Computed values

According to PET-OMat-S+D3(BJ) (machine-learned potential), helium (Fm-3m) has a unit cell volume (4 atoms) of 44.94 Å³.

At the PBEsol level, spinel V3O4 shows a unit cell volume (56 atoms) of 572.1 Å³ and a volume per atom of 10.22 Å³.

At the r2SCAN+rVV10 level, RbInO2 (I-42d) shows a unit cell volume (16 atoms) of 300.0 Å³.

According to PBEsol, Mg2Hg2ZnS5 (R3m) has a unit cell volume (hexagonal axes) of 688.9 Å³ and a number of atoms in the cell of 30.

At the PBE level, Ca2FePd2Sb4 (I4/mmm) shows a volume of the conventional unit cell (Z = 4) of 838.4 Å³.

At the rVV10 level, HfZrPt2Se4Te4 (C2/m) shows a unit cell volume (24 atoms) of 627.2 Å³.

According to rev-vdW-DF2, Ge2BiSbTe5 (R3m) has a conventional cell volume (hexagonal axes, Z = 3) of 845.2 Å³ and a volume per atom of 31.30 Å³.

At the PBEsol level, spinel silicon nitride shows a unit-cell volume (Z = 8) of 464.9 Å³.